First-principles data

the Bethe-Salpeter equation (on r²SCAN's bands) run on trigonal Ra4Ba4PtHf7O24 [P-3m1] finished: BSE binding energy of the lowest singlet exciton = 1.923 eV, E(first non-dark singlet) − E(S1) = 1536 meV, energy of the lowest singlet exciton relative to the lowest triplet = 381.4 meV
the Bethe-Salpeter equation (on r²SCAN's bands) run on monoclinic Ba8Ca7La8Bi8CdO48 [C2/m] finished: BSE binding energy of the lowest singlet exciton = 0.566 eV, first bright exciton's total oscillator strength = 0.17 per nm³, oscillator strength f of the lowest-energy bright exciton, maximized over light polarization = 0.5 per nm³, energy of the lowest singlet exciton relative to the lowest triplet = 264.1 meV